First-principles data

Q: What does r2SCAN give for half-Heusler AuGdPb?
A: The volume of the conventional unit cell is 320.0 Å³, the number of formula units Z is 4 and the volume per atom is 26.67 Å³.